{"formula": "glassy As26Ge21S5Te48", "xc": "r2SCAN with HSE06's shift", "remark": "a learned potential made the glass", "refractive index at 1550 nm": 4.026}
{"formula": "hexagonal MnTiC", "sg": "P-62m", "xc": "r2SCAN meta-GGA", "bare intraband plasma frequency ħω_p [eV]": 2.34, "lowest principal unscreened plasma frequency [eV]": 1.69, "lowest-energy plasmon [eV]": 13.25, "solar absorptance of an opaque sample [%]": 46, "luminous transmittance of a 10 nm thick film [%]": 12, "width of the hyperbolic region [eV]": 0.00}
{"formula": "GeS2", "sg": "P41212", "xc": "HSE06 hybrid DFT", "remark": "without LO-TO splitting", "highest Γ-point phonon frequency [cm-1]": 444}
{"formula": "LaN(100) deposited on Ge(100)", "xc": "r2SCAN+rVV10", "ideal work of separation (W_sep) [J/m²]": 1.54, "minimum interfacial distance [Å]": 3.17}
{"formula": "orthorhombic AlAuLa2Te5", "sg": "Cmc21", "xc": "r2SCAN+rVV10", "Bader volume averaged over La sites [Å^3]": 23.3, "Bader volume averaged over Au sites [Å^3]": 25.4, "Bader volume averaged over Al sites [Å^3]": 8.3, "Bader volume averaged over Te sites [Å^3]": 38.9}
{"formula": "orthorhombic VCaTlF6", "sg": "Imma", "xc": "HSE06 hybrid DFT", "theoretical band gap Eg [eV]": 3.6}
{"formula": "triclinic LiSiH6I", "sg": "P1", "xc": "r2SCAN+rVV10", "smallest hydrogen–hydrogen separation d_min [Å]": 0.75, "minimum silicon–hydrogen bond distance d_min [Å]": 1.48, "minimum lithium–hydrogen bond distance d_min [Å]": 2.11, "minimum lithium–iodine bond distance d_min [Å]": 2.69}
{"formula": "monoclinic BiRhBa4", "sg": "C2/c", "xc": "r2SCAN meta-GGA", "ρλ along the worst axis [×10⁻¹⁶ Ω m²]": 85.2, "spin polarization P of the electric current [%]": -23}
{"formula": "BaSr3S4", "sg": "Cmmm", "xc": "HSE06 hybrid DFT", "theoretical Eg^dir [eV]": 3.30, "bandgap calculated with spin–orbit coupling (SOC) [eV]": 3.27}
{"formula": "tetragonal InZn3Ag4Ba2", "sg": "P-4m2", "xc": "r2SCAN meta-GGA", "Vzz at the Ba nucleus [×10²¹ V/m²]": -1.98, "ηQ(Ba)": 0.46, "magnitude of the Ba quadrupole coupling constant [MHz]": 11.3, "highest pure quadrupole resonance frequency of barium [MHz]": 5.85, "Vzz at the In nucleus [×10²¹ V/m²]": -4.67, "ηQ(In)": 0.00}
{"formula": "tetragonal GaRu2Hf", "sg": "P4/mmm", "xc": "optB88-vdW", "density of states within about 0.2 eV of the Fermi energy [states/eV per atom]": 0.562, "avg. Fermi velocity vF [10⁵ m/s]": 4.411}
{"formula": "tetragonal Al2ZnSc3", "sg": "P4/mmm", "xc": "r2SCAN meta-GGA", "mean imaginary dielectric constant ε₂ due to interband transitions at wavelengths of 800 to 2500 nm": 20}